Na3LiW2O8 (P1) / DFT (r2SCAN) / theoretical density 5.49 g cm⁻³ / decomposition energy ΔE_d (compound minus competing phases) 37 meV atom⁻¹ / cohesion energy 5.43 eV atom⁻¹
La4AgCd3 (Im-3m, No. 229) / DFT (r2SCAN) / theoretical density 6.97 g cm⁻³ / decomposition energy ΔE_d (compound minus competing phases) 14 meV atom⁻¹ / total DOS at the Fermi energy 0.97 per eV per atom